Calculated properties

Compound & Symmetry & System & Theory & Remark & Result \\
\hline
C2 N1 O3 Ti6 & #12 & - & DFT (r2SCAN) & - & elastic stiffness C44 149 GPa; elastic stiffness C55 148 GPa; elastic stiffness C66 147 GPa; elastic stiffness C15 -14.5 GPa; elastic stiffness C25 14.4 GPa; elastic stiffness C35 1.2 GPa \\
Sc5ZrZn3 & P63/mcm & - & DFT (r2SCAN) & - & absolute value of eQV_zz/h at the zinc nucleus 1.57 MHz; max. NQR freq. (Zn) 0.467 MHz \\
Ag1 Ba1 Br3 & #12 & - & r²SCAN+rVV10 & - & energy above the ground-state hull 59 meV atom⁻¹; atomisation energy per atom 3.62 eV per atom; theoretical density 4.90 g cm⁻³ \\
Be4 Ge1 Te5 & #156 & - & hybrid DFT (HSE06) & - & calculated direct band gap 1.52 eV \\
Co3Si & Pm-3m & - & DFT (LDA) & - & magnetic moment 0.30 μ_B/atom \\
Na3 Pa2 Pu1 Te6 & #12 & - & r²SCAN+rVV10 & - & energy above the ground-state hull 13 meV atom⁻¹; atomisation energy per atom 4.16 eV per atom; theoretical density 6.73 g cm⁻³; ΔH$_{f}$ (incl. SOC) -1.156 eV per atom \\
Hf2 Sn3 Te10 & #164 & (0001) plane strained biaxially by -1% & HSE06+D3(BJ) & - & calculated electronic band gap 0.00 eV \\
Cu2 La1 Mg4 & #136 & - & DFT (r2SCAN) & - & real part of the dielectric function at 633 nm -16; absorptive part ε$_{2}$ of the complex permittivity for 633 nm light 23 \\
Al2 As4 Ba3 & #15 & - & r²SCAN+rVV10 & - & calculated direct band gap 1.30 eV \\
AuAlS2 & Cc & - & DFT (r2SCAN) & - & enthalpy of formation -0.79 eV per atom \\
C$_{11}$H$_{8}$ClN$_{5}$O$_{7}$ & #2 & - & r²SCAN+rVV10 & - & energy above the ground-state hull 513 meV atom⁻¹; atomisation energy per atom 4.82 eV per atom; theoretical density 1.83 g cm⁻³ \\
wurtzite InAs & P63mc & O on As's site & hybrid DFT (HSE06) & - & (0/+) thermodynamic transition level above the valence band edge 0.47 eV; (0/+) thermodynamic transition level below the conduction band edge 0.00 eV \\
Au2 La3 Si4 Zn2 & #71 & - & DFT (r2SCAN) & - & real part of the dielectric function at 633 nm 7.2; absorptive part ε$_{2}$ of the complex permittivity for 633 nm light 21 \\
AgCu3Se3 & R-3 & - & DFT (r2SCAN) & - & Ag 4d partial density of states at the Fermi level per eV per Ag atom 0.18; Cu 3d partial density of states at the Fermi level per eV per Cu atom 0.52; Se 4p partial density of states at the Fermi level per eV per Se atom 0.87 \\
Ni1 Sb3 & #204 & - & DFT (r2SCAN) & - & SC gap 0.052 meV; London penetration depth λ$_{L}$ 61 nm; coherence length in the superconducting state 1400 nm; γ (with electron-phonon mass enhancement) 7.9 mJ/(K² mol of formula units); density of states at the Fermi level for both spins 0.59 per eV per atom; plasma frequency ω$_{p}$ 3.9 eV \\
Im-3m Nb(110) on Pnnm OsP2(101), fit 2 & - & - & r²SCAN+rVV10 & this method failed a lab check: work of separation & separation work 4.46 J m-2 \\
N1 Sc2 & #186 & - & DFT (r2SCAN) & - & lowest zone-centre optic mode frequency (negative when imaginary) 57.62 cm-1 \\
Ge6 Mn6 Ti1 & #191 & - & DFT (r2SCAN) & - & avg. Bader vol. (Ti) 11.3 Å^3; avg. Bader vol. (Mn) 11.2 Å^3; avg. Bader vol. (Ge) 17.0 Å^3 \\
stillwellite-type LaSiBO$_{5}$ & #144 & boron on the silicon site (BSi) & r²SCAN with HSE06 band edges & - & ZPL position for electron capture by a center of charge 0 5.65 eV; lattice relaxation energy for electron capture by the 0 charge state 1.54 eV; average vibrational quantum for electron capture by a centre of charge 0 71 meV; lower bound on the HR factor for electron capture at charge 0 21.7; classical barrier for electron capture by multiphonon emission at a center of charge 0 2.75 eV; vertical emission energy for radiative electron capture by the 0 state 4.11 eV \\
C15H13NO3 & P-1 & - & r²SCAN+rVV10 & - & N 2p electron count per atom (filled states) 3.0; N 2p-band center vs. VBM (occupied states) -5.87 eV \\
Cu4 Ge3 La2 Pt1 & #115 & - & DFT (r2SCAN) & - & plasma energy ħω_p 4.07 eV; √⟨v_F²⟩ 5.33 ×10⁵ m/s; ρλ 17.6 ×10⁻¹⁶ Ω m²; minimum plasma energy ħω_p 3.05 eV; maximum Drude plasma frequency 4.49 eV; ρ × λ (best axis) 15.3 ×10⁻¹⁶ Ω m² \\
Ba2 La4 O7 S1 & #160 & biaxially strained by +4.5% in the (0001) plane, cell otherwise fixed & hybrid DFT (HSE06) & - & lowest zone-centre optic mode frequency (negative when imaginary) 28.14 cm-1 \\
Hg1 S2 Te3 Zn4 & #160 & (0001) plane strained biaxially by -1% & Stillinger-Weber (force field) & - & V/N 25.4 Å^3/atom \\
Sc3GaAl4N8 & Cm & -2% biaxial strain in the (010) plane & DFT (PBEsol) & - & V/N 11.6 Å^3/atom \\